r2SCAN+rVV10 with HSE06 band edges predicts that promethium substituting for germanium (PmGe) in monoclinic BaGeSiS4 (P2_1/m, no. 11) (remark: 4f levels left out) has a (+/0) thermodynamic transition level above the valence band edge of 2.66 eV and a (+/0) thermodynamic transition level below the conduction band edge of 0.74 eV.

r2SCAN gives orthorhombic Cu2NiO3 (Pmmn, no. 59) a rigidity modulus of 60 GPa and a Young's modulus of elasticity of 155 GPa.

r2SCAN+rVV10 gives tetragonal BaScPt (P4/nmm, no. 129) a perceptual lightness L* of 78, a CIELAB a* of -5, a yellowness (b*) of 15 and a metric chroma C*_ab of 16.

r2SCAN with HSE06 band edges gives interstitial Mg in CaMgSe2 (R-3m) (remark: further charges may be stable) a zero-phonon line for hole capture in charge state +1 of 2.53 eV, a relaxation energy for hole capture in charge state +1 of 1.15 eV, an average phonon energy ⟨ħω⟩ for hole trapping at a defect of charge +1 of 22 meV, a S (Huang–Rhys, lower bound) for h⁺ capture at q = +1 of 51.8, a classical activation barrier to radiationless hole capture at a centre of charge +1 of 0.41 eV and a luminescence peak if a centre of charge +1 captures a hole radiatively of 1.38 eV.

r2SCAN predicts that hexagonal Sc3IrGa3Sn2 (P-62m, no. 189) has an average volume per atom of 20 Å3/atom.

r2SCAN predicts that trigonal Nb10Ge6S (P-31m, no. 162) has a Nb–S nearest-neighbor distance of 2.43 Å, a shortest Nb–Nb distance of 2.67 Å and a Nb–Ge nearest-neighbor distance of 2.70 Å.

r2SCAN predicts that the (101) surface plane of tetragonal Pt5GaP (P4/mmm, no. 123) (outermost layer Pt, subsurface Pt and GaP and, on the other side, outermost layer Pt, subsurface Pt and Pt) has a mean surface energy γ of 1.72 J/m^2 and a tensile surface stress averaged over both faces and all in-plane directions of 1.5 N/m.

r2SCAN gives LiMgPtSb (F-43m) a near-Fermi-level density of states (DOS, window half-width ≈ 0.2 eV) of 0.089 states/eV per atom.

r2SCAN with spin–orbit coupling gives p-type transport in monoclinic K4SiO4 (P2_1/c, no. 14) (remark: The holes are so heavy that they may hop rather than move in bands, which the calculation assumes) a (S²σ/τ)_max at room temperature of 3.9 ×10¹⁰ W/(m K² s), a (S²σ/τ)_max at T = 600 K of 3.2 ×10¹⁰ W/(m K² s) and a (S²σ/τ)_max at T = 900 K of 2.6 ×10¹⁰ W/(m K² s).

r2SCAN gives tetragonal Ta2W (I4/mmm, no. 139) an unscreened Drude plasma energy of 7.03 eV, a lowest unscreened intraband plasma energy over electric-field directions of 5.94 eV, a lowest plasmon excitation energy of 23.47 eV, a total solar absorptance of an opaque surface of 37 %, a fraction of daylight transmitted by a 10-nm-thick film of 24 % and a spectral width of the indefinite-permittivity range of 0.00 eV.

r2SCAN with spin–orbit coupling gives trigonal ordered Mg0.125Cd0.875O (P3m1, no. 156) (remark: The undoped crystal's own electrons and holes change the coefficient by 10 μV/K or more up to 10¹⁹ per cm³ at 600 K and up to 10²⁰ at 900 K, and the second set's often at heavier doping and lower temperature too. Those values, of which some even have their sign reversed, hang on the gap, and on giving electrons and holes the same relaxation time. r2SCAN usually makes a gap too narrow. HSE06 gives these bands a gap of 1.45 eV) an a-axis Seebeck coefficient α_a (undoped, T = 300 K) of -696 uV/K, an a-axis Seebeck coefficient α_a (undoped, T = 600 K) of -338 uV/K, an a-axis Seebeck coefficient α_a (undoped, T = 900 K) of -228 uV/K, an intrinsic c-axis thermopower at room temperature of -761 uV/K, an intrinsic c-axis thermopower at 600 K of -375 uV/K and an intrinsic c-axis thermopower at 900 K of -254 uV/K.

r2SCAN predicts that FeCoNi2 (Cmmm) has an average volume per atom of 11 Å3/atom.

r2SCAN+U predicts that double perovskite La2CoTiO6 (calculated at 300 K) has an intragrain lattice thermal conductivity along a for a grain size of 100 nm of 2.7 W/m·K, a b-axis lattice thermal conductivity of a single 100 nm grain of 2.4 W/m·K and a c-axis κ_ph within one 100 nm crystallite of 2.8 W/m·K.

r2SCAN with spin–orbit coupling predicts that holes in AgVF6 (C2/m) (remark: The undoped crystal's own electrons and holes change the coefficient by 10 μV/K or more up to 10¹⁹ per cm³ at 900 K, and the second set's often at heavier doping and lower temperature too. Those values hang on the gap, and on giving electrons and holes the same relaxation time. r2SCAN usually makes a gap too narrow. HSE06 gives these bands a gap of 2.10 eV) has a (S²σ/τ)_max at room temperature of 17 ×10¹⁰ W/(m K² s), a (S²σ/τ)_max at T = 600 K of 28 ×10¹⁰ W/(m K² s) and a (S²σ/τ)_max at T = 900 K of 29 ×10¹⁰ W/(m K² s).

HSE06 predicts that a neutral Mo vacancy (site 2 of 2) in Mo2VSnS8 (P3m1) (36-atom cell, from the pure elements) (remark: doubtful: it includes the strain energy of another functional's geometry) has a defect formation energy of 6.4 eV.

r2SCAN predicts that monoclinic Ni3Pd2Cu (C2/m, no. 12) has a m(Cu) of 0.05 Bohr magnetons.